Calculated properties

| compound | symmetry | case | functional | result |
|---|---|---|---|---|
| orthorhombic K₂Cu(CO₃)₂ | Fdd2, no. 43 | - | r2SCAN+rVV10 | bulk elastic modulus 42 GPa |
| cubic BeS(110) on top of cubic TlBr(110) | - | - | r2SCAN+rVV10 | ideal work of separation (W_sep) 0.35 J/m2; smallest cross-interface atomic separation 2.24 angstrom; interfacial dipole 1.07 eV |
| monoclinic Sc₆As₃P₂Se | C2/m, no. 12 | - | r2SCAN | N_3d(E_F) of Sc in states/(eV·Sc atom) 0.29; N_4s(E_F) of As in states/(eV·As atom) 0.001; N_4p(E_F) of As in states/(eV·As atom) 0.050; N_3p(E_F) of P in states/(eV·P atom) 0.044; N_4p(E_F) of Se in states/(eV·Se atom) 0.039 |
| orthorhombic Sr₂ZrTe₄ | Pbam, no. 55 | - | r2SCAN+rVV10 | electron effective mass m* 0.61 m_0 |
| NiSb2 | Pnnm | - | r2SCAN | N_3d(E_F) of Ni in states/(eV·Ni atom) 0.42; N_5s(E_F) of Sb in states/(eV·Sb atom) 0.065; N_5p(E_F) of Sb in states/(eV·Sb atom) 0.32 |
| monoclinic Ca₂Cd₃Cu₂ | C2/m, no. 12 | - | PET-OMat-S (machine-learned potential) | arithmetic mean of the Voigt and Reuss shear moduli 20.19 GPa; Hill Young's modulus E_H 52.95 GPa; VRH Poisson's ratio 0.311; aggregate compressional wave velocity V_P 3.557 km s⁻¹; polycrystalline transverse sound velocity 1.863 km s⁻¹; θ_D^el 220.8 K |
| monoclinic Sr₂MoO₅ | C2, no. 5 | in the Ca₂MoO₅ lattice | HSE06+BSE | lowest direct exciton binding energy 1.943 eV; spectral position of the lowest-energy bright exciton 3.238 eV; RI at 589 nm (incl. excitons) 2.000 |
| rhombohedral TlScTe₂ | R-3m, no. 166 | - | r2SCAN | V/N 31.9 Å³ per atom |
| cubic CaAg₅ | F-43m, no. 216 | - | r2SCAN | CIELAB lightness 89; CIE 1976 a* coordinate -1; CIELAB b* 7; CIELAB chroma C* 7 |
| triclinic Sr₅Ti₂N₆ | P-1, no. 2 | - | r2SCAN | bulk elastic modulus 80 GPa |
| orthorhombic KTl₂CdCl₅ | Immm, no. 71 | - | r2SCAN+rVV10 | electron effective mass m* 0.39 m_0 |
| orthorhombic VRu₂ | Pnma, no. 62 | - | r2SCAN | density 10.42 g/cm³; energy relative to competing phases 34 meV per atom; E_coh per atom 5.98 eV/atom; electronic density of states at the Fermi level N(E_F) 0.67 per eV per atom |
| Ag5Au2Al | Pbam | - | r2SCAN | Fermi-level density of states 0.25 per eV per atom |
| triclinic C₁₆H₁₃Br₄N | P-1, no. 2 | - | r2SCAN+rVV10 | convex hull distance ΔE_hull 194 meV per atom; E_coh per atom 4.85 eV/atom; density 2.27 g/cm³ |
| rhombohedral NaTlS₂ | R-3m, no. 166 | - | r2SCAN | bandgap pressure coefficient α_P -0.8 meV/GPa; calculated hydrostatic deformation potential of the gap (dE_g/dlnV) 0.04 eV; calculated volume deformation potential of the minimum direct band gap -0.48 eV; bulk modulus of elasticity 45.1 GPa |
| ZnNi4O5 | C2/m | - | Boltzmann equation in r2SCAN+U | coherence fraction κ_C/κ_L at 300 K (r2SCAN+U, BTE) 3.20 %; mean fractional linewidth ⟨Γ/ω⟩ at T = 300 K from the r2SCAN+U phonon Boltzmann equation 2.12 % |